First-principles data

AlCuMo<sub>2</sub> (space group P4/mmm, #123) was studied in HSE03 (remark: without LO-TO splitting), where its top zone-centre optical mode equals 341 cm⁻¹.
GeTe2F12 (space group Pnnm) was studied in r²SCAN (remark: without LO-TO splitting), where its top zone-centre optical mode equals 695 cm⁻¹.
Within r2SCAN+rVV10, AlAgBa<sub>2</sub>S<sub>4</sub> (space group P2<sub>1</sub>/c, #14) (remark: without LO-TO splitting) is found to have a top zone-centre optical mode of 482 cm⁻¹.
Within r²SCAN, AlGaIn2As4 (space group Pmm2) (remark: without LO-TO splitting) is found to have a top zone-centre optical mode of 360 cm⁻¹.
Within GGA-PBEsol, CdThNAs (space group R-3m, #166) (uniaxial strain ε = -1.5% along [11-20]) (remark: without LO-TO splitting) is found to have a top zone-centre optical mode of 520 cm⁻¹.
Within GGA-PBEsol, Hf3Al2B4 (space group R32) (+1.6% uniaxial strain along [1-100], other dimensions held) (remark: without LO-TO splitting) is found to have a top zone-centre optical mode of 736 cm⁻¹.
Mn<sub>3</sub>Ge (space group P6<sub>3</sub>/mmc, #194) was studied in HSE06 (remark: doubtful; without LO-TO splitting), where its top zone-centre optical mode equals 234 cm⁻¹.
Sb4TeSe5 (space group Cm) was studied in BEEF-vdW (remark: without LO-TO splitting), where its top zone-centre optical mode equals 193 cm⁻¹.
Within r²SCAN, Ir<sub>2</sub>Ba<sub>5</sub>O<sub>10</sub> (space group C222<sub>1</sub>, #20) (remark: without LO-TO splitting) is found to have a top zone-centre optical mode of 712 cm⁻¹.
Cd<sub>2</sub>MgS<sub>3</sub> (space group Immm, #71) (+3% [010]/[001] shear strain) was studied in GGA-PBEsol (remark: without LO-TO splitting), where its top zone-centre optical mode equals 257 cm⁻¹.
Within HSE06+D3, nitrogen monosulfide (NS) (space group P2<sub>1</sub>/c, #14) (at a pressure of 3 GPa) (remark: without LO-TO splitting) is found to have a top zone-centre optical mode of 1019 cm⁻¹.
Within r²SCAN, PdLaGe<sub>2</sub>Si (space group I4mm, #107) (biaxially strained by +2% in the (100) plane) (remark: without LO-TO splitting) is found to have a top zone-centre optical mode of 323 cm⁻¹.
stannite InZn<sub>2</sub>CuS<sub>4</sub> was studied in PET-MAD-S 1.6 (machine-learned potential) (remark: without LO-TO splitting), where its top zone-centre optical mode equals 328 cm⁻¹.
Hg<sub>3</sub>Cd<sub>2</sub>STe<sub>4</sub> (space group Cm, #8) (uniaxial strain ε = -0.8% along [010]) was studied in Stillinger-Weber (force field) (remark: without LO-TO splitting), where its top zone-centre optical mode equals 329 cm⁻¹.
Hg<sub>3</sub>MgSeTe<sub>3</sub> (space group R3m, #160) (biaxially strained by +1.6% in the (0001) plane) was studied in r²SCAN (remark: without LO-TO splitting), where its top zone-centre optical mode equals 252 cm⁻¹.
Within MACE-MPA-0 (machine-learned potential), InAuSTe (space group Cc, #9) (remark: without LO-TO splitting) is found to have a top zone-centre optical mode of 338 cm⁻¹.